Computed values

Task: estimate the DFT (r2SCAN) result for ScPtGaGe in Amm2.
Answer: real relative permittivity (n² − k²) at 633 nm 1.2 and Im(ε) at 633 nm 24

Q: What does DFT (r2SCAN) give for magnesium nickel germanide (Mg$_{2}$NiGe) in P6$_{3}$/mmc?
A: The real relative permittivity (n² − k²) at 633 nm is 9.5 and the Im(ε) at 633 nm is 21.